- Y2CuGa2Ge (#187): r²SCAN mean Bader basin volume (Y) 16.4 Å³, mean Bader basin volume (Cu) 18.2 Å³, mean Bader basin volume (Ga) 22.7 Å³, mean Bader basin volume (Ge) 24.6 Å³